Simulation summary

[r²SCAN] VFe2B4 [Immm]: Vzz(V) = 1.42 ×10²¹ V/m², asymmetry parameter of the electric field gradient at V = 0.69, unsigned quadrupole coupling constant (QCC) of V = 1.78 MHz, highest NQR transition frequency for V = 0.362 MHz, Vzz(Fe) = -3.29 ×10²¹ V/m², asymmetry parameter of the electric field gradient at Fe = 0.15
[r2SCAN+rVV10] Rb3Sc3HfSe8 [R-3m]: Vzz(Rb) = -6.84 ×10²¹ V/m², asymmetry parameter of the electric field gradient at Rb = 0.54, unsigned quadrupole coupling constant (QCC) of Rb = 22.1 MHz, highest NQR transition frequency for Rb = 11.6 MHz, Vzz(Sc) = -0.40 ×10²¹ V/m², asymmetry parameter of the electric field gradient at Sc = 0.32